First-principles data

According to SevenNet-l3i5 (machine-learned potential), O8 Sc1 Ta2 Y1 (space group P2, No. 3) has a unit cell volume (12 atoms) of 151.1 Å³ and a volume per atom of 12.59 Å³.

According to HSE06, Cu1 In1 Mg2 Se4 (space group Cm, No. 8) has a unit cell volume (16 atoms) of 411.0 Å³ and a volume per atom of 25.69 Å³.

At the SevenNet-0 (machine-learned potential) level, In1 N2 P2 Y3 (space group P4/mmm, No. 123) shows a unit cell volume of 153.7 Å³ and a number of atoms in the cell of 8.

At the PET-OMAD-S (machine-learned potential) level, beta-ZrSi (space group Cmcm) shows a unit cell volume of 138.3 Å³ and a number of atoms in the cell of 8.

At the SCAN+rVV10 level, Be4 Se1 Te3 (space group Amm2, No. 38) shows a unit cell volume (16 atoms) of 351.6 Å³.

According to BLYP, Hf1 Nb1 Rh6 (space group P4/mmm, No. 123) has a unit cell volume (8 atoms) of 126.3 Å³.

At the PBEsol level, Au1 Cu3 Sn4 (space group P-6m2, No. 187) shows a unit cell volume (16 atoms) of 309.0 Å³ and a volume per atom of 19.32 Å³.

According to r2SCAN, Ba4 H14 Mg3 (space group P-62m, No. 189) has a unit cell volume (21 atoms) of 315.8 Å³.

At the MACE-MPA-0 (machine-learned potential) level, C11b WSi2 shows a unit cell volume of 81.07 Å³ and a number of atoms in the cell of 6.

According to r2SCAN, Cu1 Ga2 Te4 (space group Fmm2, No. 42) has a unit cell volume (Z = 4) of 823.7 Å³.

At the r2SCAN level, Ge1 Pt2 Si1 Ti2 (space group P-4m2, No. 115) shows a unit cell volume of 103.1 Å³ and a number of formula units Z of 1.

At the r2SCAN+U level, Fe1 Na1 O8 W2 (space group P2/c, No. 13) shows a unit cell volume (Z = 2) of 282.5 Å³ and a volume per atom of 11.77 Å³.